crystal  symmetry  system  theory  result
K2Pb3Cl8  C2/m  -  DFT-HSE06  calculated minimum direct energy gap 4.45 eV; calculated E_g (with SOC) 3.90 eV; calculated smallest direct gap including spin–orbit coupling (SOC) 4.00 eV
chalcopyrite zinc silicon diarsenide  I-42d  -  r²SCAN+rVV10  G 49 GPa; modulus of elasticity 121 GPa
LaYNi2Au  Amm2  3/3 SL  DFT-PBEsol  density of states within about 0.4 eV of the Fermi energy 0.730 states/eV per atom
Li3Zn2SbO6  C2/m  -  Boltzmann equation in r²SCAN  average phonon linewidth-to-frequency ratio at 300 K from the Boltzmann transport equation with r2SCAN 12.76 %
Y2ScAl2  P4/mbm  -  DFT-r2SCAN  cell volume per atom 25.3 Å3/atom
C10H14CdN4O4  P-1  (001) slab, H-terminated, with H and H beneath  r²SCAN+rVV10  outward relaxation of surface H atoms relative to the slab center -0.01 Å
C15H12CdN4O4  P-1  -  r²SCAN+rVV10  Pugh's ductility index (B/G) 2.18; longitudinal elastic wave velocity (v_l) 4.13 km s⁻¹; transverse elastic wave velocity v_t 2.21 km s⁻¹; mean sound velocity v_m 2.46 km s⁻¹; T_D 342 K; theoretical minimum κ_L 1.0 W/m-K
CaNi5Ge2  Immm  -  DFT-r2SCAN  E_f -0.31 eV/atom
GeSi2As3  C2/m  -  r²SCAN+rVV10  46 component of the elastic stiffness tensor in Voigt notation 16.5 GPa
YPt4Ga  Cmcm  -  DFT-r2SCAN  maximum ρλ over the transport axes 42.7 ×10⁻¹⁶ Ω m²
K2MnNp2Se6  C2/m  -  DFT-HSE06  calculated minimum direct energy gap 1.90 eV
InAl3Sb4  P-43m  -  DFT-HSE06  calculated energy gap 1.51 eV